Computed values

r²SCAN gives Co4Fe5Ge (C2/m, monoclinic) a magnetic moment of 2.06 μB/atom. HSE predicts that the AuNb4SiC2 (11-20) surface (P-6m2, hexagonal) (t_film = 6.3 Å) (remark: doubtful: it includes the strain energy of another functional's geometry) has a surface energy of 2.48 J/m2.